Calculations on hexagonal CSiTi2 (No. 194) with DFT (PBEsol) yield a cell volume of 100.7 Å³, a number of formula units Z of 2 and a volume per atom of 12.59 Å³.
Calculations on rhombohedral Hg2S5Zn3 (No. 160) with DFT (r2SCAN) yield a cell volume (hexagonal axes) of 659.2 Å³ and a number of formula units Z of 3.
Calculations on tetragonal CoSi2WZr (No. 119) with SevenNet-0 (machine-learned potential) yield a cell volume (Z = 2) of 151.3 Å³ and a volume per atom of 15.13 Å³.
Calculations on tetragonal Mo2Pt2Ta3Ti (No. 107) with PET-OMAD-S (machine-learned potential) yield a cell volume (16 atoms) of 257.8 Å³ and a volume per atom of 16.11 Å³.